DFT results

| Formula | Space group | Theory | Result |
|---|---|---|---|
| Ti₃PbC (titanium lead carbide) | Cmcm, #63 | r2SCAN | volume of the unit cell (Z = 4) 319.4 Å³ |
| NaSrInF₆ (sodium strontium indium fluoride) | P312, #149 | optB88-vdW | volume of the conventional unit cell 145.9 Å³; number of formula units Z 1 |
| CaAl2Se4 | I-4 | PET-OMat-S (machine-learned potential) | unit cell volume 390.5 Å³; number of formula units Z 2 |
| PtZnGe₂ (platinum zinc germanide) | P3̄m1, #164 | r2SCAN | unit cell volume (4 atoms) 71.38 Å³ |
| rock-salt PbSe | Fm3̄m, #225 | PBEsol | volume of the conventional unit cell (8 atoms) 227.2 Å³; volume per atom 28.40 Å³ |
| V-Pd compound V₂Pd | P4/nmm, #129 | PET-OMAD-S (machine-learned potential) | volume of the unit cell (Z = 2) 81.13 Å³ |
| MgCd2HgSeTe3 | Cm | MACE-MPA-0+D3(BJ) (machine-learned potential) | cell volume V 530.1 Å³; number of formula units Z 2; volume per atom 33.13 Å³ |
| Cu₂GeTe₃ | Imm2, #44 | r2SCAN | conventional cell volume 321.8 Å³; number of formula units Z 2 |
| Ag2InSbO6 | Pn-3 | r²SCAN+rVV10 | cell volume (Z = 4) 480.4 Å³; volume per atom 12.01 Å³ |
| Pb₆CdTe₇ (lead cadmium telluride) | I4/mmm, #139 | PBEsol | volume of the conventional unit cell 911.8 Å³; number of atoms in the cell 28; volume per atom 32.56 Å³ |
| Li₇N₂F | Cmmm, #65 | r2SCAN | unit cell volume (20 atoms) 206.2 Å³; volume per atom 10.31 Å³ |
| CH2As4 | Pm | rev-vdW-DF2 | unit-cell volume (7 atoms) 126.0 Å³ |